At the r²SCAN level, Na2MgSi5O12 pyroxene shows a volume of the unit cell of 406.4 Å³ and a number of atoms in the cell of 40.
According to r²SCAN, Zr3Ni (space group Cmcm) has a volume of the unit cell (16 atoms) of 320.3 Å³.
According to r²SCAN, ordered In0.5Ga1.5O3 (space group P-1, No. 2) has a volume of the unit cell (20 atoms) of 228.0 Å³.
According to PET-OMat-S (machine-learned potential), PbCaVO4 (space group I4mm) has a volume of the unit cell of 188.7 Å³ and a number of formula units Z of 2.
According to r²SCAN+rVV10, Ce4BiO4Cl (space group Cmmm, No. 65) has a volume of the unit cell of 415.6 Å³ and a number of formula units Z of 2.
At the r²SCAN+U level, Sr3Ti6Ta2O21 (space group P63/mcm, No. 193) shows a volume of the unit cell (Z = 2) of 794.2 Å³.
At the r²SCAN level, Hf4CO (space group Pmm2) shows a volume of the unit cell of 378.5 Å³ and a number of atoms in the cell of 24.
According to r²SCAN, Cu2InGe (space group P21/m, No. 11) has a volume of the unit cell of 132.2 Å³ and a number of atoms in the cell of 8.